When orthorhombic Ni3O4 in Cmmm, No. 65 is calculated with DFT (r2SCAN), the elongation of the equilibrium crystal habit is 1.14, the flatness of the equilibrium crystal shape is 1.11, the average surface energy of the equilibrium crystal shape is 1.32 J/m^2 and the formation energy of a 5 nm nanoparticle is -1.006 eV/atom.
When non-crystalline SiO2–MgO (62 mol% SiO2, 38 mol% MgO) is calculated with r2SCAN+rVV10 (remark: a learned potential made the glass), the ρ is 2.573 g/cm3, the Young's modulus is 84.370 GPa, the average cation coordination number is 4.241, the avg. bond length is 1.786 angstrom and the ΔE_form is -2.973 eV/atom.
We ran DFT-PBEsol on hexagonal ScZrN in P-6m2, No. 187 (-0.75% (11-20) biaxial strain) and found that its lowest zone-centre optic mode frequency (negative when imaginary) is 45.96 cm^-1.
We ran DFT (r2SCAN) on orthorhombic Ca3BrCl5 in Amm2, No. 38 and found that its lowest zone-centre optic mode frequency (negative when imaginary) is 53.21 cm^-1, its relative permittivity εr (electronic contribution, averaged over directions) is 3.179 and its orientationally averaged refractive index in the long-wavelength limit is 1.783.
We ran r2SCAN+U on monoclinic MnCrF4 in P21/c, No. 14 (at a temperature of 300 K) and found that its phononic part of the thermal conductivity is 3.4 W m-1 K-1, its isotopically pure lattice thermal conductivity is 3.4 W m-1 K-1, its lattice thermal conductivity at a grain size of 100 nm is 3.0 W m-1 K-1, its thermal diffusivity α (lattice only) is 1.3 mm²/s, its volumetric heat capacity at constant volume is 2.75 MJ/(m³ K) and its heat-capacity-weighted anharmonic linewidth (% of frequency) is 4.5.
When non-crystalline Si0.69Al0.2Zr0.11O1.14N0.51 is calculated with r2SCAN+rVV10 (remark: a learned potential made the glass), the isochoric specific heat capacity from harmonic phonons at 100 K is 0.210 J g⁻¹ K⁻¹, the isochoric specific heat capacity from harmonic phonons at 150 K is 0.352 J g⁻¹ K⁻¹, the isochoric specific heat capacity from harmonic phonons at 200 K is 0.475 J g⁻¹ K⁻¹, the isochoric specific heat capacity from harmonic phonons at 250 K is 0.579 J g⁻¹ K⁻¹, the isochoric specific heat capacity from harmonic phonons at 300 K is 0.665 J g⁻¹ K⁻¹ and the isochoric specific heat capacity from harmonic phonons at 400 K is 0.792 J g⁻¹ K⁻¹.
When monoclinic Na4AcO4 in C2/m, No. 12 is calculated with DFT (r2SCAN), the shortest Na–O bond length is 2.27 angstrom and the shortest Ac–O bond length is 2.38 angstrom.
We ran DFT (r2SCAN) on Sc2Ru3Zn in R-3m and found that its average volume of scandium atoms by Bader partitioning is 11.2 Å3, its average volume of ruthenium atoms by Bader partitioning is 20.3 Å3 and its average volume of zinc atoms by Bader partitioning is 14.1 Å3.